{"formula": "NiV₂F₁₂", "sg": "P1̄, no. 2", "xc": "r2SCAN+U+rVV10", "elastic tensor component C11 [GPa]": 50.7, "elastic tensor component C12 [GPa]": 15.7, "elastic tensor component C13 [GPa]": 11.2, "elastic tensor component C22 [GPa]": 78.3, "elastic tensor component C23 [GPa]": 17.1, "elastic tensor component C33 [GPa]": 41.3}
{"formula": "ordered GaSb₀.₁₂₅As₀.₈₇₅", "sg": "F4̄3m, no. 216", "xc": "HSE", "calculated bandgap [eV]": 0.91}
{"formula": "In3Al2P3Sb2", "sg": "R3m", "xc": "r²SCAN", "volume [Å3/atom]": 27.1}
{"formula": "(100)-oriented TbNiGa surface", "sg": "Pnma, no. 62", "case": "spin-restricted", "xc": "r²SCAN", "surface energy per unit area [J/m²]": 1.50}